intermetallic NbNi2Zn2 (space group Cmmm, no. 65) was studied in r2SCAN, where its cell volume V (10 atoms) equals 135.8 Å³. Within HSE06, Zn2Te3O8 (space group C2/c, no. 15) is found to have a cell volume V of 788.3 Å³ and a number of formula units Z of 4. Within r2SCAN, intermetallic Ni3Cu3Sn2 (space group Pmm2, no. 25) is found to have a cell volume V (Z = 1) of 105.7 Å³. Within r²SCAN+rVV10, dehydroxylated pyrophyllite (Al2Si4O11) (space group P-1) is found to have a cell volume V of 217.1 Å³, a number of atoms in the cell of 17 and a volume per atom of 12.77 Å³. Within optB88-vdW, ReMoS3Se (space group P3m1, no. 156) is found to have a cell volume V (Z = 1) of 113.3 Å³. Within HSE06, magnesium thallium bismuth chloride (MgTlBiCl6) (space group P312, no. 149) is found to have a cell volume V (Z = 1) of 288.9 Å³. cesium uranium silver selenide (CsUAgSe3) (space group Cmcm, no. 63) was studied in PET-OMat-S (machine-learned potential), where its cell volume V equals 756.7 Å³ and its number of atoms in the cell equals 24. Within r2SCAN, intermetallic BaZr4Ru2Bi2 (space group P4/mmm, no. 123) is found to have a cell volume V of 231.8 Å³ and a number of formula units Z of 1.